Formula	Symmetry	Functional	Remark	Result
Na$_{2}$AuAs	No. 63	r2SCAN with spin–orbit coupling	The undoped crystal's own electrons and holes change the coefficient by 10 μV/K or more up to 10¹⁹ per cm³ at 600 K and up to 10¹⁹ at 900 K, and the second set's often at heavier doping and lower temperature too. Those values, of which some even have their sign reversed, hang on the gap, and on giving electrons and holes the same relaxation time. r2SCAN usually makes a gap too narrow. HSE06 gives these bands a gap of 0.69 eV	300 K intrinsic carrier concentration 3.1e+15 cm⁻³; 600 K intrinsic carrier concentration 7.5e+17 cm⁻³; 900 K intrinsic carrier concentration 6.3e+18 cm⁻³
Ge$_{3}$As$_{2}$P	No. 12	r2SCAN with spin–orbit coupling	The undoped crystal's own electrons and holes change the coefficient by 10 μV/K or more up to 10¹⁸ per cm³ at 600 K and up to 10¹⁹ at 900 K, and the second set's often at heavier doping and lower temperature too. Those values hang on the gap, and on giving electrons and holes the same relaxation time. r2SCAN usually makes a gap too narrow. HSE06 gives these bands a gap of 0.98 eV	600 K intrinsic carrier concentration 9.7e+16 cm⁻³; 900 K intrinsic carrier concentration 1.8e+18 cm⁻³
Rb$_{2}$PdC$_{2}$	No. 164	r2SCAN with spin–orbit coupling	-	900 K intrinsic carrier concentration 1.4e+16 cm⁻³
SrYScTe$_{4}$	No. 10	r2SCAN with spin–orbit coupling	The undoped crystal's own electrons and holes change the coefficient by 10 μV/K or more up to 10¹⁸ per cm³ at 600 K and up to 10¹⁹ at 900 K, and the second set's often at heavier doping and lower temperature too. Those values hang on the gap, and on giving electrons and holes the same relaxation time. r2SCAN usually makes a gap too narrow. HSE06 gives these bands a gap of 0.73 eV	300 K intrinsic carrier concentration 5.1e+15 cm⁻³; 600 K intrinsic carrier concentration 7.2e+17 cm⁻³; 900 K intrinsic carrier concentration 5.4e+18 cm⁻³
SrSn$_{4}$Te$_{5}$	No. 71	r2SCAN with spin–orbit coupling	The undoped crystal's own electrons and holes change the coefficient by 10 μV/K or more up to 10¹⁸ per cm³ at 600 K and up to 10¹⁹ at 900 K, and the second set's often at heavier doping and lower temperature too. Those values hang on the gap, and on giving electrons and holes the same relaxation time. r2SCAN usually makes a gap too narrow. HSE06 gives these bands a gap of 0.48 eV	300 K intrinsic carrier concentration 3e+15 cm⁻³; 600 K intrinsic carrier concentration 4e+17 cm⁻³; 900 K intrinsic carrier concentration 4e+18 cm⁻³
Rb$_{6}$AlSb$_{3}$	No. 11	r2SCAN with spin–orbit coupling	The undoped crystal's own electrons and holes change the coefficient by 10 μV/K or more up to 10¹⁸ per cm³ at 600 K and up to 10¹⁹ at 900 K, and the second set's often at heavier doping and lower temperature too. Those values, of which some even have their sign reversed, hang on the gap, and on giving electrons and holes the same relaxation time. r2SCAN usually makes a gap too narrow. HSE06 gives these bands a gap of 0.89 eV	600 K intrinsic carrier concentration 3.4e+16 cm⁻³; 900 K intrinsic carrier concentration 8.6e+17 cm⁻³
ordered GeTe$_{0.875}$Se$_{0.125}$	No. 160	HSE06 with spin–orbit coupling	-	300 K intrinsic carrier concentration 4.2e+14 cm⁻³; 600 K intrinsic carrier concentration 2e+17 cm⁻³; 900 K intrinsic carrier concentration 2.4e+18 cm⁻³
Bi$_{3}$InO$_{7}$	No. 20	r2SCAN with spin–orbit coupling	The undoped crystal's own electrons and holes change the coefficient by 10 μV/K or more up to 10¹⁹ per cm³ at 300 K, up to 10²⁰ at 600 K and up to 10²¹ at 900 K, and the second set's often at heavier doping and lower temperature too. Those values, of which some even have their sign reversed, hang on the gap, and on giving electrons and holes the same relaxation time. r2SCAN usually makes a gap too narrow. HSE06 gives these bands a gap of 0.39 eV	300 K intrinsic carrier concentration 3.5e+18 cm⁻³; 600 K intrinsic carrier concentration 9.9e+19 cm⁻³; 900 K intrinsic carrier concentration 3.5e+20 cm⁻³
TeSe$_{2}$	No. 5	r2SCAN with spin–orbit coupling	The undoped crystal's own electrons and holes change the coefficient by 10 μV/K or more up to 10¹⁹ per cm³ at 900 K, and the second set's often at heavier doping and lower temperature too. Those values hang on the gap, and on giving electrons and holes the same relaxation time. r2SCAN usually makes a gap too narrow. HSE06 gives these bands a gap of 1.05 eV	600 K intrinsic carrier concentration 5e+16 cm⁻³; 900 K intrinsic carrier concentration 1.2e+18 cm⁻³
Ca2MgAsP	Cmc21	r2SCAN with spin–orbit coupling	-	900 K intrinsic carrier concentration 3.2e+15 cm⁻³
Ba3CaBi2O9	P-3m1	r2SCAN with spin–orbit coupling	The undoped crystal's own electrons and holes change the coefficient by 10 μV/K or more up to 10¹⁹ per cm³ at 600 K and up to 10²⁰ at 900 K, and the second set's often at heavier doping and lower temperature too. Those values, of which some even have their sign reversed, hang on the gap, and on giving electrons and holes the same relaxation time. r2SCAN usually makes a gap too narrow. HSE06 gives these bands a gap of 1.38 eV	300 K intrinsic carrier concentration 9.5e+14 cm⁻³; 600 K intrinsic carrier concentration 5.6e+17 cm⁻³; 900 K intrinsic carrier concentration 5.9e+18 cm⁻³
BaAg$_{2}$SiTe$_{3}$Se	No. 1	HSE06 with spin–orbit coupling	-	300 K intrinsic carrier concentration 1.3e+14 cm⁻³; 600 K intrinsic carrier concentration 7.6e+16 cm⁻³; 900 K intrinsic carrier concentration 8.5e+17 cm⁻³